Simulation summary

Ag2IF·H2O (P21) | r2SCAN+rVV10 | energy above the hull (EAH): 0.0 meV atom⁻¹ | atomization energy per atom: 3.21 eV per atom | D$_{calc}$: 5.76 g/cc | heat of formation with spin-orbit effects included: -0.891 eV per atom
C$_{12}$H$_{11}$N$_3$O$_3$ (P$\bar{1}$) | r2SCAN+rVV10 | energy above the hull (EAH): 323 meV atom⁻¹ | atomization energy per atom: 4.98 eV per atom | D$_{calc}$: 1.55 g/cc
W$_3$TiRb$_2$O$_{12}$ (C2) | r²SCAN | energy above the hull (EAH): 0.0 meV atom⁻¹ | atomization energy per atom: 6.12 eV per atom | D$_{calc}$: 5.89 g/cc | heat of formation with spin-orbit effects included: -2.543 eV per atom
CuZrNS (R-3m) | r²SCAN | energy above the hull (EAH): 43 meV atom⁻¹ | atomization energy per atom: 5.61 eV per atom | D$_{calc}$: 5.85 g/cc
AlSc$_3$Li$_4$Se$_8$ (R$\bar{3}$m) | r²SCAN | energy above the hull (EAH): 41 meV atom⁻¹ | atomization energy per atom: 4.29 eV per atom | D$_{calc}$: 4.22 g/cc
PdAuBr4 (P-1) | r2SCAN+rVV10 | energy above the hull (EAH): 50 meV atom⁻¹ | atomization energy per atom: 2.59 eV per atom | D$_{calc}$: 6.27 g/cc | heat of formation with spin-orbit effects included: -0.220 eV per atom
Pd$_2$Y$_2$O$_5$ (P4$_2$/m) | r²SCAN | energy above the hull (EAH): 3 meV atom⁻¹ | atomization energy per atom: 5.82 eV per atom | D$_{calc}$: 6.97 g/cc
CdBa$_2$Cl$_6$ (P2$_1$/c) | r2SCAN+rVV10 | energy above the hull (EAH): 12 meV atom⁻¹ | atomization energy per atom: 4.00 eV per atom | D$_{calc}$: 3.92 g/cc
GaCa$_3$N$_3$ (R3m) | r²SCAN | energy above the hull (EAH): 94 meV atom⁻¹ | atomization energy per atom: 4.22 eV per atom | D$_{calc}$: 3.28 g/cc
cubic NpP$_2$O$_7$ | r²SCAN | energy above the hull (EAH): 20 meV atom⁻¹ | atomization energy per atom: 5.89 eV per atom | D$_{calc}$: 3.98 g/cc | heat of formation with spin-orbit effects included: -2.791 eV per atom
CuPb$_2$Li$_2$B$_4$O$_{10}$ (C2/c) | r²SCAN | energy above the hull (EAH): 8 meV atom⁻¹ | atomization energy per atom: 5.59 eV per atom | D$_{calc}$: 5.03 g/cc | heat of formation with spin-orbit effects included: -2.096 eV per atom
TlPmS$_2$O$_8$ (C2/m) | r²SCAN (remark: 4f levels left out) | energy above the hull (EAH): 24 meV atom⁻¹ | D$_{calc}$: 4.26 g/cc | heat of formation with spin-orbit effects included: -2.001 eV per atom